Computed values

Compound & Symmetry & Theory & Result \\
\hline
Pb$_2$AgIr & Fm$\bar{3}$m, No. 225 & DFT-r2SCAN & magnetic moment 0.00 μ_B/atom \\
Bi$_2$OSe$_2$ & Cmc2$_1$, No. 36 & HSE06 with spin–orbit coupling & Seebeck coefficient along a at zero doping and T = 600 K -364 uV/K; Seebeck coefficient along a at zero doping and T = 900 K -285 uV/K; thermoelectric power of the undoped crystal parallel to the b axis at 600 K -330 uV/K; thermoelectric power of the undoped crystal parallel to the b axis at 900 K -254 uV/K; S$_c$ (undoped, 600 K) -144 uV/K; S$_c$ (undoped, 900 K) -71 uV/K \\
IrNi$_3$Ca$_2$Si$_4$ & P$\bar{4}$m2, No. 115 & DFT-r2SCAN & L* (CIELAB colour) 79; a* -1; CIELAB b* 9; colour coordinate C* (CIELAB) 9 \\
Sn$_2$Rh$_2$YMg & C2/m, No. 12 & DFT-PBEsol & average volume per atom 19.5 Å³/atom \\